First-principles data

Calculations on TlPt(SO4)2 [C2/m] with DFT (r2SCAN) yield a VB1–VB2 splitting in the spin channel of the VBM of 0.05 eV.

Calculations on the F_O defect in Sr6YAl(BO3)6 [R-3, #148] (on the 18f position with (x, y, z) = (0.01, 0.26, 0.2)) with r2SCAN with HSE06 band edges (remark: further charges may be stable) yield an emission bandwidth at 300 K for hole capture by a center of charge -1 of 1.12 eV.

With DFT (r2SCAN), we obtain for NiAu17In9Sn9 [P31m, #157] a ΔHf of -0.21 eV atom⁻¹.

With hybrid DFT (HSE06), we obtain for Y2ScN3 [Immm, #71] an atomic volume of 13.5 Å3/atom.